| formula | symmetry | method | remark | result |
|---|---|---|---|---|
| tetragonal Co₄IrPt₄ | I4/mmm | r²SCAN | - | magnetic moment 10.81 μB/formula unit |
| rhombohedral Ba₂AsI | R3̄m | r²SCAN | - | magnetic moment per formula unit 0.00 μB |
| InGa3Sb3As | P3m1 | r2SCAN+rVV10 | - | net magnetic moment 0.00 μB per formula unit |
| rhombohedral ScTi₄Fe₅Sn₅ | R3m | PBE | another spin order may be lower | total magnetic moment 1.52 μB per formula unit |